Within HSE06 + spin-orbit coupling, CdGeAsP (I2₁2₁2₁) is found to have an intrinsic conductivity normalised by the relaxation time τ at 600 K of 7.3e-05 ×10¹⁸ per Ω m s and an intrinsic conductivity normalised by the relaxation time τ at 900 K of 0.0049 ×10¹⁸ per Ω m s. dirhodium trioxide(II) was studied in r²SCAN + spin-orbit coupling (remark: The undoped crystal's own electrons and holes change the coefficient by 10 μV/K or more up to 10¹⁸ per cm³ at 600 K and up to 10¹⁹ at 900 K, and the second set's often at heavier doping and lower temperature too. Those values, of which some even have their sign reversed, hang on the gap, and on giving electrons and holes the same relaxation time. r2SCAN usually makes a gap too narrow. HSE06 gives these bands a gap of 2.53 eV), where its relaxation-time-normalized electrical conductivity of the undoped crystal parallel to the a axis at 600 K equals 0.0014 ×10¹⁸ per Ω m s, its relaxation-time-normalized electrical conductivity of the undoped crystal parallel to the a axis at 900 K equals 0.053 ×10¹⁸ per Ω m s, its undoped electrical conductivity over relaxation time along the b axis at 600 K equals 0.00075 ×10¹⁸ per Ω m s, its undoped electrical conductivity over relaxation time along the b axis at 900 K equals 0.036 ×10¹⁸ per Ω m s, its σ_c/τ (undoped, 600 K) equals 0.0010 ×10¹⁸ per Ω m s and its σ_c/τ (undoped, 900 K) equals 0.046 ×10¹⁸ per Ω m s. Within r²SCAN + spin-orbit coupling, Ag₅PO₄Te (P4/nmm) (remark: The undoped crystal's own electrons and holes change the coefficient by 10 μV/K or more up to 10¹⁹ per cm³ at 900 K, and the second set's often at heavier doping and lower temperature too. Those values hang on the gap, and on giving electrons and holes the same relaxation time. r2SCAN usually makes a gap too narrow. HSE06 gives these bands a gap of 1.37 eV) is found to have a relaxation-time-normalized electrical conductivity of the undoped crystal parallel to the a axis at 600 K of 0.0058 ×10¹⁸ per Ω m s, a relaxation-time-normalized electrical conductivity of the undoped crystal parallel to the a axis at 900 K of 0.11 ×10¹⁸ per Ω m s, a σ_c/τ (undoped, 600 K) of 0.0047 ×10¹⁸ per Ω m s and a σ_c/τ (undoped, 900 K) of 0.088 ×10¹⁸ per Ω m s. Within r²SCAN + spin-orbit coupling, FePS (P21/c) (remark: The undoped crystal's own electrons and holes change the coefficient by 10 μV/K or more up to 10¹⁹ per cm³ at 600 K and up to 10²⁰ at 900 K, and the second set's often at heavier doping and lower temperature too. Those values, of which some even have their sign reversed, hang on the gap, and on giving electrons and holes the same relaxation time. r2SCAN usually makes a gap too narrow) is found to have an intrinsic conductivity normalised by the relaxation time τ at 600 K of 0.019 ×10¹⁸ per Ω m s and an intrinsic conductivity normalised by the relaxation time τ at 900 K of 0.27 ×10¹⁸ per Ω m s. Within r²SCAN + spin-orbit coupling, thallium pentaphosphide (TlP₅) (Pmc2₁) (remark: The undoped crystal's own electrons and holes change the coefficient by 10 μV/K or more up to 10¹⁸ per cm³ at 900 K, and the second set's often at heavier doping and lower temperature too. Those values hang on the gap, and on giving electrons and holes the same relaxation time. r2SCAN usually makes a gap too narrow. HSE06 gives these bands a gap of 1.67 eV) is found to have a relaxation-time-normalized electrical conductivity of the undoped crystal parallel to the a axis at 900 K of 0.0025 ×10¹⁸ per Ω m s, an undoped electrical conductivity over relaxation time along the b axis at 900 K of 0.0024 ×10¹⁸ per Ω m s and a σ_c/τ (undoped, 900 K) of 0.0031 ×10¹⁸ per Ω m s. InCuGeSe₄ (I4̄) was studied in r²SCAN + spin-orbit coupling (remark: The undoped crystal's own electrons and holes change the coefficient by 10 μV/K or more up to 10¹⁸ per cm³ at 900 K, and the second set's often at heavier doping and lower temperature too. Those values hang on the gap, and on giving electrons and holes the same relaxation time. r2SCAN usually makes a gap too narrow. HSE06 gives these bands a gap of 1.64 eV), where its relaxation-time-normalized electrical conductivity of the undoped crystal parallel to the a axis at 600 K equals 0.00028 ×10¹⁸ per Ω m s, its relaxation-time-normalized electrical conductivity of the undoped crystal parallel to the a axis at 900 K equals 0.015 ×10¹⁸ per Ω m s, its σ_c/τ (undoped, 600 K) equals 0.00016 ×10¹⁸ per Ω m s and its σ_c/τ (undoped, 900 K) equals 0.0086 ×10¹⁸ per Ω m s. ZrCu₂TeSeS (C2/m) was studied in r²SCAN + spin-orbit coupling (remark: The undoped crystal's own electrons and holes change the coefficient by 10 μV/K or more up to 10¹⁹ per cm³ at 600 K and up to 10¹⁹ at 900 K, and the second set's often at heavier doping and lower temperature too. Those values hang on the gap, and on giving electrons and holes the same relaxation time. r2SCAN usually makes a gap too narrow. HSE06 gives these bands a gap of 0.70 eV), where its intrinsic conductivity normalised by the relaxation time τ at 300 K equals 0.0085 ×10¹⁸ per Ω m s, its intrinsic conductivity normalised by the relaxation time τ at 600 K equals 0.37 ×10¹⁸ per Ω m s and its intrinsic conductivity normalised by the relaxation time τ at 900 K equals 1.5 ×10¹⁸ per Ω m s. Within HSE06 + spin-orbit coupling, AuSn2As3 (Cc) is found to have an undoped electrical conductivity over relaxation time along the third principal axis at 300 K of 5.3 ×10¹⁸ per Ω m s, an undoped electrical conductivity over relaxation time along the third principal axis at 600 K of 8.2 ×10¹⁸ per Ω m s and an undoped electrical conductivity over relaxation time along the third principal axis at 900 K of 13 ×10¹⁸ per Ω m s. HgAg₂SiTe₃Se (Cm) was studied in HSE06 + spin-orbit coupling, where its intrinsic conductivity normalised by the relaxation time τ at 600 K equals 0.00094 ×10¹⁸ per Ω m s and its intrinsic conductivity normalised by the relaxation time τ at 900 K equals 0.029 ×10¹⁸ per Ω m s. dibarium silicide (Ba₂Si) (Pnma) was studied in HSE06 + spin-orbit coupling, where its intrinsic conductivity normalised by the relaxation time τ at 300 K equals 0.0021 ×10¹⁸ per Ω m s, its intrinsic conductivity normalised by the relaxation time τ at 600 K equals 0.13 ×10¹⁸ per Ω m s and its intrinsic conductivity normalised by the relaxation time τ at 900 K equals 0.66 ×10¹⁸ per Ω m s. AgHoTe₂ (P4̄2₁m) was studied in r²SCAN + spin-orbit coupling (remark: The undoped crystal's own electrons and holes change the coefficient by 10 μV/K or more up to 10¹⁸ per cm³ at 900 K, and the second set's often at heavier doping and lower temperature too. Those values hang on the gap, and on giving electrons and holes the same relaxation time. r2SCAN usually makes a gap too narrow. In the DFT code and without spin-orbit coupling, HSE06 gives these bands a gap of 1.42 eV), where its relaxation-time-normalized electrical conductivity of the undoped crystal parallel to the a axis at 600 K equals 0.00022 ×10¹⁸ per Ω m s, its relaxation-time-normalized electrical conductivity of the undoped crystal parallel to the a axis at 900 K equals 0.012 ×10¹⁸ per Ω m s, its σ_c/τ (undoped, 600 K) equals 0.00033 ×10¹⁸ per Ω m s and its σ_c/τ (undoped, 900 K) equals 0.019 ×10¹⁸ per Ω m s. RhSeF (P3m1) was studied in HSE06 + spin-orbit coupling, where its relaxation-time-normalized electrical conductivity of the undoped crystal parallel to the a axis at 900 K equals 0.00015 ×10¹⁸ per Ω m s and its σ_c/τ (undoped, 900 K) equals 0.00019 ×10¹⁸ per Ω m s. Ag₂SiSe₃ (P2₁/c) was studied in r²SCAN + spin-orbit coupling (remark: The undoped crystal's own electrons and holes change the coefficient by 10 μV/K or more up to 10¹⁸ per cm³ at 900 K, and the second set's often at heavier doping and lower temperature too. Those values hang on the gap, and on giving electrons and holes the same relaxation time. r2SCAN usually makes a gap too narrow. HSE06 gives these bands a gap of 1.68 eV), where its relaxation-time-normalized electrical conductivity of the undoped crystal along its most conductive axis at 900 K equals 0.0095 ×10¹⁸ per Ω m s, its undoped electrical conductivity over relaxation time along the second principal axis at 900 K equals 0.0078 ×10¹⁸ per Ω m s and its undoped electrical conductivity over relaxation time along the third principal axis at 900 K equals 0.0076 ×10¹⁸ per Ω m s. Within r²SCAN + spin-orbit coupling, MoWO₆ (Amm2) is found to have an intrinsic conductivity normalised by the relaxation time τ at 900 K of 0.00035 ×10¹⁸ per Ω m s. GeAs2 (Pbam) was studied in r²SCAN + spin-orbit coupling (remark: The undoped crystal's own electrons and holes change the coefficient by 10 μV/K or more up to 10¹⁸ per cm³ at 900 K, and the second set's often at heavier doping and lower temperature too. Those values hang on the gap, and on giving electrons and holes the same relaxation time. r2SCAN usually makes a gap too narrow. HSE06 gives these bands a gap of 1.24 eV), where its relaxation-time-normalized electrical conductivity of the undoped crystal parallel to the a axis at 600 K equals 0.00042 ×10¹⁸ per Ω m s, its relaxation-time-normalized electrical conductivity of the undoped crystal parallel to the a axis at 900 K equals 0.016 ×10¹⁸ per Ω m s, its undoped electrical conductivity over relaxation time along the b axis at 600 K equals 0.00042 ×10¹⁸ per Ω m s, its undoped electrical conductivity over relaxation time along the b axis at 900 K equals 0.020 ×10¹⁸ per Ω m s, its σ_c/τ (undoped, 600 K) equals 0.00096 ×10¹⁸ per Ω m s and its σ_c/τ (undoped, 900 K) equals 0.045 ×10¹⁸ per Ω m s. Within HSE06 + spin-orbit coupling, HfCu₄Te₄ (I4̄2m) is found to have an intrinsic conductivity normalised by the relaxation time τ at 900 K of 7.7e-05 ×10¹⁸ per Ω m s. Within r²SCAN + spin-orbit coupling, GaInAg₂Te₂Se₂ (C2) (remark: The undoped crystal's own electrons and holes change the coefficient by 10 μV/K or more up to 10¹⁸ per cm³ at 600 K and up to 10¹⁹ at 900 K, and the second set's often at heavier doping and lower temperature too. Those values, of which some even have their sign reversed, hang on the gap, and on giving electrons and holes the same relaxation time. r2SCAN usually makes a gap too narrow. HSE06 gives these bands a gap of 0.99 eV) is found to have an intrinsic conductivity normalised by the relaxation time τ at 300 K of 2.6e-05 ×10¹⁸ per Ω m s, an intrinsic conductivity normalised by the relaxation time τ at 600 K of 0.016 ×10¹⁸ per Ω m s and an intrinsic conductivity normalised by the relaxation time τ at 900 K of 0.18 ×10¹⁸ per Ω m s. Within HSE06 + spin-orbit coupling, perovskite RhBiO₃ is found to have a relaxation-time-normalized electrical conductivity of the undoped crystal parallel to the a axis at 900 K of 0.00077 ×10¹⁸ per Ω m s, an undoped electrical conductivity over relaxation time along the b axis at 900 K of 0.00050 ×10¹⁸ per Ω m s and a σ_c/τ (undoped, 900 K) of 0.00065 ×10¹⁸ per Ω m s. ScCuBaTeSe₂ (Cmcm) was studied in HSE06 + spin-orbit coupling, where its intrinsic conductivity normalised by the relaxation time τ at 600 K equals 0.00047 ×10¹⁸ per Ω m s and its intrinsic conductivity normalised by the relaxation time τ at 900 K equals 0.017 ×10¹⁸ per Ω m s. Cu2InAlTe4 (I-42m) was studied in HSE06 + spin-orbit coupling, where its intrinsic conductivity normalised by the relaxation time τ at 600 K equals 0.00034 ×10¹⁸ per Ω m s and its intrinsic conductivity normalised by the relaxation time τ at 900 K equals 0.016 ×10¹⁸ per Ω m s. MgCa₂AsP (Cmc2₁) was studied in r²SCAN + spin-orbit coupling, where its intrinsic conductivity normalised by the relaxation time τ at 900 K equals 0.00025 ×10¹⁸ per Ω m s. Within r²SCAN + spin-orbit coupling, ZnSrSbF (P4/nmm) (remark: The undoped crystal's own electrons and holes change the coefficient by 10 μV/K or more up to 10¹⁹ per cm³ at 300 K, up to 10²⁰ at 600 K and up to 10²⁰ at 900 K, and the second set's often at heavier doping and lower temperature too. Those values, of which some even have their sign reversed, hang on the gap, and on giving electrons and holes the same relaxation time. r2SCAN usually makes a gap too narrow. HSE06 gives these bands a gap of 0.35 eV) is found to have a relaxation-time-normalized electrical conductivity of the undoped crystal parallel to the a axis at 300 K of 3.8 ×10¹⁸ per Ω m s, a relaxation-time-normalized electrical conductivity of the undoped crystal parallel to the a axis at 600 K of 8.6 ×10¹⁸ per Ω m s, a relaxation-time-normalized electrical conductivity of the undoped crystal parallel to the a axis at 900 K of 14 ×10¹⁸ per Ω m s, a σ_c/τ (undoped, 300 K) of 0.031 ×10¹⁸ per Ω m s, a σ_c/τ (undoped, 600 K) of 0.039 ×10¹⁸ per Ω m s and a σ_c/τ (undoped, 900 K) of 0.045 ×10¹⁸ per Ω m s. CrBa₃N₃ (P6₃/m) was studied in r²SCAN + spin-orbit coupling (remark: The undoped crystal's own electrons and holes change the coefficient by 10 μV/K or more up to 10²⁰ per cm³ at 300 K, up to 10²¹ at 600 K and up to 10²¹ at 900 K, and the second set's often at heavier doping and lower temperature too. Those values, of which some even have their sign reversed, hang on the overlap, and on giving electrons and holes the same relaxation time. r2SCAN can close a real gap. HSE06 gives these bands no gap), where its intrinsic conductivity normalised by the relaxation time τ at 300 K equals 29 ×10¹⁸ per Ω m s, its intrinsic conductivity normalised by the relaxation time τ at 600 K equals 30 ×10¹⁸ per Ω m s and its intrinsic conductivity normalised by the relaxation time τ at 900 K equals 30 ×10¹⁸ per Ω m s. Within HSE06 + spin-orbit coupling, ScCuBaTe₃ (Cmcm) is found to have an intrinsic conductivity normalised by the relaxation time τ at 300 K of 1e-05 ×10¹⁸ per Ω m s, an intrinsic conductivity normalised by the relaxation time τ at 600 K of 0.0089 ×10¹⁸ per Ω m s and an intrinsic conductivity normalised by the relaxation time τ at 900 K of 0.11 ×10¹⁸ per Ω m s. Sn3S4 (C2/m) was studied in r²SCAN + spin-orbit coupling (remark: The undoped crystal's own electrons and holes change the coefficient by 10 μV/K or more up to 10¹⁸ per cm³ at 600 K and up to 10¹⁹ at 900 K, and the second set's often at heavier doping and lower temperature too. Those values, of which some even have their sign reversed, hang on the gap, and on giving electrons and holes the same relaxation time. r2SCAN usually makes a gap too narrow. HSE06 gives these bands a gap of 0.73 eV), where its undoped electrical conductivity over relaxation time along the third principal axis at 300 K equals 3.6e-05 ×10¹⁸ per Ω m s, its undoped electrical conductivity over relaxation time along the third principal axis at 600 K equals 0.013 ×10¹⁸ per Ω m s and its undoped electrical conductivity over relaxation time along the third principal axis at 900 K equals 0.17 ×10¹⁸ per Ω m s. Within r²SCAN + spin-orbit coupling, Ca3InAs2N (Immm) (remark: The undoped crystal's own electrons and holes change the coefficient by 10 μV/K or more up to 10¹⁹ per cm³ at 300 K, up to 10²⁰ at 600 K and up to 10²⁰ at 900 K, and the second set's often at heavier doping and lower temperature too. Those values, of which some even have their sign reversed, hang on the gap, and on giving electrons and holes the same relaxation time. r2SCAN usually makes a gap too narrow. HSE06 gives these bands a gap of 0.02 eV) is found to have a relaxation-time-normalized electrical conductivity of the undoped crystal parallel to the a axis at 300 K of 0.37 ×10¹⁸ per Ω m s, a relaxation-time-normalized electrical conductivity of the undoped crystal parallel to the a axis at 600 K of 1.4 ×10¹⁸ per Ω m s, a relaxation-time-normalized electrical conductivity of the undoped crystal parallel to the a axis at 900 K of 3.5 ×10¹⁸ per Ω m s, an undoped electrical conductivity over relaxation time along the b axis at 300 K of 1.4 ×10¹⁸ per Ω m s, an undoped electrical conductivity over relaxation time along the b axis at 600 K of 3.8 ×10¹⁸ per Ω m s and an undoped electrical conductivity over relaxation time along the b axis at 900 K of 7.1 ×10¹⁸ per Ω m s. Within r²SCAN + spin-orbit coupling, In2S (P31m) (remark: The undoped crystal's own electrons and holes change the coefficient by 10 μV/K or more up to 10²⁰ per cm³ at 300 K, up to 10²⁰ at 600 K and up to 10²¹ at 900 K, and the second set's often at heavier doping and lower temperature too. Those values hang on the overlap, and on giving electrons and holes the same relaxation time. r2SCAN can close a real gap. HSE06 gives these bands no gap) is found to have a relaxation-time-normalized electrical conductivity of the undoped crystal parallel to the a axis at 300 K of 40 ×10¹⁸ per Ω m s, a relaxation-time-normalized electrical conductivity of the undoped crystal parallel to the a axis at 600 K of 46 ×10¹⁸ per Ω m s, a relaxation-time-normalized electrical conductivity of the undoped crystal parallel to the a axis at 900 K of 56 ×10¹⁸ per Ω m s, a σ_c/τ (undoped, 300 K) of 23 ×10¹⁸ per Ω m s, a σ_c/τ (undoped, 600 K) of 32 ×10¹⁸ per Ω m s and a σ_c/τ (undoped, 900 K) of 43 ×10¹⁸ per Ω m s. Within r²SCAN + spin-orbit coupling, ZnMg₈N₆ (P6₃/mcm) is found to have a relaxation-time-normalized electrical conductivity of the undoped crystal parallel to the a axis at 900 K of 0.00090 ×10¹⁸ per Ω m s and a σ_c/τ (undoped, 900 K) of 0.00084 ×10¹⁸ per Ω m s. AgPSe (Pnma) was studied in r²SCAN + spin-orbit coupling (remark: The undoped crystal's own electrons and holes change the coefficient by 10 μV/K or more up to 10²⁰ per cm³ at 300 K, up to 10²⁰ at 600 K and up to 10²¹ at 900 K, and the second set's often at heavier doping and lower temperature too. Those values, of which some even have their sign reversed, hang on the overlap, and on giving electrons and holes the same relaxation time. r2SCAN can close a real gap), where its σ_c/τ (undoped, 300 K) equals 4.7 ×10¹⁸ per Ω m s, its σ_c/τ (undoped, 600 K) equals 4.7 ×10¹⁸ per Ω m s and its σ_c/τ (undoped, 900 K) equals 4.9 ×10¹⁸ per Ω m s. GaSr₃P₃ (Cmce) was studied in HSE06 + spin-orbit coupling, where its relaxation-time-normalized electrical conductivity of the undoped crystal parallel to the a axis at 900 K equals 0.00076 ×10¹⁸ per Ω m s, its undoped electrical conductivity over relaxation time along the b axis at 900 K equals 0.0012 ×10¹⁸ per Ω m s and its σ_c/τ (undoped, 900 K) equals 0.0014 ×10¹⁸ per Ω m s. Within r²SCAN + spin-orbit coupling, Ba₅Sb₂OSe (P4/mmm) (remark: The undoped crystal's own electrons and holes change the coefficient by 10 μV/K or more up to 10¹⁸ per cm³ at 900 K, and the second set's often at heavier doping and lower temperature too. Those values hang on the gap, and on giving electrons and holes the same relaxation time. r2SCAN usually makes a gap too narrow) is found to have a relaxation-time-normalized electrical conductivity of the undoped crystal parallel to the a axis at 600 K of 0.0041 ×10¹⁸ per Ω m s, a relaxation-time-normalized electrical conductivity of the undoped crystal parallel to the a axis at 900 K of 0.072 ×10¹⁸ per Ω m s, a σ_c/τ (undoped, 600 K) of 0.00056 ×10¹⁸ per Ω m s and a σ_c/τ (undoped, 900 K) of 0.011 ×10¹⁸ per Ω m s. ZnGa2Te2S2 (P1) was studied in r²SCAN + spin-orbit coupling, where its relaxation-time-normalized electrical conductivity of the undoped crystal along its most conductive axis at 900 K equals 0.00014 ×10¹⁸ per Ω m s, its undoped electrical conductivity over relaxation time along the second principal axis at 900 K equals 6.4e-05 ×10¹⁸ per Ω m s and its undoped electrical conductivity over relaxation time along the third principal axis at 900 K equals 4.4e-05 ×10¹⁸ per Ω m s.